compound; symmetry; method; remark; result
VWO4; Cmmm; DFT (LDA); -; cell volume (12 atoms) 119.7 Å³
Ti6O; P-31m; DFT-r2SCAN; -; "unit-cell volume 106.6 Å³; number of atoms in the cell 7"
Ni2PdB; Cmcm; DFT-r2SCAN; -; "unit cell volume 164.6 Å³; number of formula units Z 4; volume per atom 10.29 Å³"
MoWS2Se2; C2/m; HSE06+D3; -; "unit cell volume 463.8 Å³; number of formula units Z 4; volume per atom 19.32 Å³"
TiK2TeO6; Fm-3m; DFT-PBE; -; "volume of the conventional unit cell 494.4 Å³; number of atoms in the cell 40"
MgFe2O4; Fd-3m; DFT-PBEsol; not the ground state; "unit cell volume 592.4 Å³; number of atoms in the cell 56"
ScOBr; Pmmn; r²SCAN+rVV10; -; "unit cell volume (6 atoms) 120.8 Å³; volume per atom 20.14 Å³"
SrRb4Se2F2; P4/mmm; PET-MAD-S 1.6+D3(BJ) (machine-learned potential); -; "volume of the unit cell 384.3 Å³; number of atoms in the cell 9; volume per atom 42.70 Å³"
YInN2; P4/mmm; rev-vdW-DF2; -; "volume of the conventional unit cell 56.17 Å³; number of atoms in the cell 4"
stishovite (SiO2); -; DFT-r2SCAN; -; "unit cell volume 46.71 Å³; number of formula units Z 2"
double perovskite NbYBa2O6; -; DFT-PBEsol; -; unit cell volume (40 atoms) 594.6 Å³
Sn5Ba; P6/mmm; DFT-r2SCAN; -; "conventional cell volume (Z = 1) 183.2 Å³; volume per atom 30.53 Å³"
AuMn4C2As; P-6m2; MACE-MPA-0 (machine-learned potential); -; "conventional cell volume (8 atoms) 95.48 Å³; volume per atom 11.94 Å³"
Sr3N2; C2/m; DFT-r2SCAN; -; "unit cell volume 638.2 Å³; number of formula units Z 6"
V3O5F3; Cc; r²SCAN+U; -; unit cell volume (Z = 4) 499.4 Å³
ordered GaSe0.25S0.75; Cm; PBEsol+D3; -; "cell volume 349.0 Å³; number of atoms in the cell 16"
Hf3VC2Si2; P3m1; DFT-r2SCAN; -; "unit cell volume 115.4 Å³; number of atoms in the cell 8"
Sr2AuSb; Fm-3m; vdW-DF3-opt2; -; "unit cell volume 474.9 Å³; number of atoms in the cell 16"
AlZn2Hf5; Fmmm; r²SCAN+rVV10; -; volume of the unit cell (32 atoms) 600.9 Å³
ZnAg2GeTe4; I-4; PET-OMat-S (machine-learned potential); -; "unit-cell volume 504.1 Å³; number of atoms in the cell 16"
Cd3ZnTeSe2S; Cm; DFT-PBEsol; -; "unit cell volume 434.8 Å³; number of formula units Z 2"
MnFeIr4Ga2; P4/mmm; DFT-r2SCAN; -; "unit cell volume 110.2 Å³; number of atoms in the cell 8"
ordered In0.8Al0.2Sb0.4As0.6; R3m; DFT-PBEsol; -; "volume of the unit cell (hexagonal axes) 891.0 Å³; number of atoms in the cell 30"
Cu3Pt; P6_3/mmc; MACE-MPA-0 (machine-learned potential); -; "volume of the unit cell 103.7 Å³; number of formula units Z 2"
CdS2; Pnnm; DFT-r2SCAN; -; "volume of the conventional unit cell 131.0 Å³; number of atoms in the cell 6"
Fe2GeSi; P21; DFT-r2SCAN; -; conventional cell volume (8 atoms) 94.96 Å³
BiFeLa3; R3m; DFT (LDA); -; "volume of the unit cell (hexagonal axes) 407.6 Å³; number of formula units Z 3"
VAg3Sc3Se8; R-3m; DFT-PBEsol; -; "conventional cell volume (hexagonal axes) 977.8 Å³; number of atoms in the cell 45"
SrNa2GeS4; R3c; HSEsol; -; "unit cell volume (hexagonal axes, Z = 18) 3285 Å³; volume per atom 22.81 Å³"
Zn2Ca3Sr3; P2/m; DFT-PBEsol; -; "conventional cell volume 567.9 Å³; number of formula units Z 2"
SrAlGaGe2; I-4m2; DFT-HSE06; -; unit cell volume (10 atoms) 224.0 Å³
Bi2Ni2LaMg; P-3m1; DFT-r2SCAN; -; unit-cell volume (Z = 1) 129.4 Å³